{"formula": "U2OSe2", "sg": "P212121", "xc": "r2SCAN+rVV10", "unit cell volume [Å³]": 459.2, "number of formula units Z": 4}
{"formula": "SrSnGeSe4", "sg": "Cc", "xc": "r2SCAN+rVV10", "cell volume [Å³]": 772.5, "number of formula units Z": 4}
{"formula": "Al₂GaAs₃", "sg": "No. 44", "xc": "MACE-MPA-0 (machine-learned potential)", "unit-cell volume (12 atoms) [Å³]": 281.8}
{"formula": "antifluorite magnesium germanide", "sg": "No. 225", "xc": "DFT-PBEsol", "conventional cell volume (Z = 4) [Å³]": 257.1}
{"formula": "Ca₂PdIn", "sg": "No. 123", "xc": "OFR2", "conventional cell volume [Å³]": 96.52, "number of formula units Z": 1, "volume per atom [Å³]": 24.13}
{"formula": "Ge₃Te₂S₆", "sg": "No. 66", "xc": "r2SCAN+rVV10", "cell volume [Å³]": 1252, "number of atoms in the cell": 44, "volume per atom [Å³]": 28.46}
{"formula": "YCuAg", "sg": "No. 12", "xc": "DFT (r2SCAN)", "unit cell volume [Å³]": 235.6, "number of atoms in the cell": 12}
{"formula": "lead metaantimonate", "sg": "No. 12", "xc": "PBEsol+U", "unit cell volume (18 atoms) [Å³]": 280.4}
{"formula": "AuIn2", "sg": "C2/m", "xc": "DFT (r2SCAN)", "volume of the conventional unit cell [Å³]": 276.0, "number of formula units Z": 4, "volume per atom [Å³]": 23.00}
{"formula": "InGaSb2", "sg": "P3m1", "xc": "DFT-PBEsol", "unit-cell volume [Å³]": 379.4, "number of atoms in the cell": 12}
{"formula": "Cu3In2GaSe6", "sg": "C2", "xc": "DFT (r2SCAN)", "cell volume (48 atoms) [Å³]": 1134}
{"formula": "LuFe₂O₄", "sg": "No. 166", "xc": "r2SCAN+U", "unit cell volume (hexagonal axes) [Å³]": 258.3, "number of formula units Z": 3}
{"formula": "marcasite-type ruthenium diphosphide", "sg": "No. 58", "xc": "DFT (r2SCAN)", "unit cell volume (6 atoms) [Å³]": 87.42}
{"formula": "copper", "sg": "No. 139", "xc": "EAM (force field)", "remark": "doubtful: it relaxed to a cell whose proportions differ from the given one's by over 8%", "unit cell volume (2 atoms) [Å³]": 24.36}
{"formula": "La₉In₃O₂", "sg": "No. 164", "xc": "DFT (r2SCAN)", "unit cell volume (14 atoms) [Å³]": 402.9}
{"formula": "NaSrCl₄", "sg": "No. 141", "xc": "DFT (r2SCAN)", "volume of the conventional unit cell [Å³]": 647.5, "number of atoms in the cell": 24}